Simulation summary

orthorhombic MnGeN₂, temp. 300 K; r2SCAN; cubic force at classical thermal amplitudes (% of harmonic): 15; Γ_4ph as a percentage of Γ_total for heat-carrying phonons: 6; percentage of κ_lat carried by phonon coherences: 0.00
Cs₂UO₂Cl₄ in C2/m, temp. 300 K; r2SCAN+rVV10; cubic force at classical thermal amplitudes (% of harmonic): 20